According to r²SCAN, Na₃Mg₂RuO₆ (C2/m) has a CBM effective mass of 5.30 m0. According to r2SCAN+rVV10, La4Sb2TeS (Imma) has an Im ε_inter at ħω = 3 eV of 8.5 and an Im ε_inter at ħω = 5 eV of 7.6. At the r²SCAN level, IrF₃ (R-3c) shows a compressive thermal stress along a per unit temperature rise in a fixed cell at 300 K of 2.0 MPa/K, a compressive thermal stress along b per unit temperature rise in a fixed cell at 300 K of 2.0 MPa/K and a thermal pressure coefficient along the c axis at 300 K of 2.6 MPa/K. According to LDA, WCuAl₂ (P4/mmm) has a volume per atom of 13.5 Å³/atom. At the r2SCAN+rVV10 level, BaSbO₂I (Cmcm) shows a mh* along a of 1.5 m0 and an effective hole mass along the crystallographic c axis of 1.9 m0. According to r2SCAN+U, Na₂PuO₃ (C2/c) has a volume per atom of 14.0 Å³/atom. According to r²SCAN, LaPt₄Zn (P-6m2) has a L* (CIELAB colour) of 79, an a* of -2, a b* coordinate in CIELAB colour space of 6 and a chroma in the CIE L*a*b* colour space of 6. According to r2SCAN with HSE06 band edges, Bi on diamond(111) (remark: this method failed its lab check) has a Schottky barrier to the conduction band of 4.09 eV and a Schottky barrier to the valence band of 1.21 eV.